First-principles data

According to r2SCAN, the (101) surface of Sr2YRh4Sn3 (P-4m2) (ending in Sr over RhSn) has a workfunction of 3.13 eV.

According to r2SCAN, a (201)-oriented surface of tetragonal Fe3B2 (P4/mbm) (B termination above Fe) has a workfunction of 5.01 eV.

According to r²SCAN+rVV10, a (100)-oriented surface of orthorhombic La2NiSb (Pnma) (Ni termination above La) has a workfunction of 2.43 eV.

At the rMS-RPBEl level, a (11-20)-oriented surface of rhombohedral BaNiSn2 (R-3m) (8.7 Å thick) shows a workfunction of 3.14 eV.

At the r2SCAN level, a (10-11)-oriented surface of rhombohedral Ca3Ni7B2 (R-3m) (Ni termination above Ca and B) shows a workfunction of 3.17 eV.

According to r²SCAN+SOC, the (11-20) surface of NaZrS2 (R-3m) (7.2 Å film) has a workfunction of 3.51 eV.

According to r2SCAN, a (010)-oriented surface of monoclinic CoCrP2 (P21/m) (6.1 Å thick) (remark: doubtful) has a workfunction of 4.80 eV.

At the r2SCAN level, a (110)-oriented surface of B2 W0.5Mo0.5 (Pm-3m) shows a workfunction of 4.70 eV.

According to r2SCAN, a (0001)-oriented surface of rhombohedral Sc3S2 (R-3c) (8.8 Å thick) has a workfunction of 4.10 eV.

According to r2SCAN, the (211) surface of Pt8In (I4/mmm) has a workfunction of 5.02 eV.

At the PBEsol level, the (110) surface of Rb2IrO2F4 (C2/m) (20.7 Å film) shows a workfunction of 4.04 eV.

According to r2SCAN, a (101)-oriented surface of tetragonal SrPdSn3 (I4mm) (Sn termination above Pd) has a workfunction of 4.48 eV.

At the r2SCAN level, the (110) surface of SnSeTe (Pnma) (7.8 Å film) shows a workfunction of 4.86 eV.

According to r2SCAN, a (100)-oriented surface of orthorhombic NdNiAl4 (Cmcm) (NdNiAl4 termination above NdNiAl4) has a workfunction of 4.10 eV.

According to r2SCAN, the (101) surface of LuPtSi (Pnma) has a workfunction of 3.30 eV.

At the r2SCAN level, a (0001)-oriented surface of strontium-intercalated graphite (SrC6) (a half-occupied layer of Sr termination above 6 C) shows a workfunction of 2.93 eV.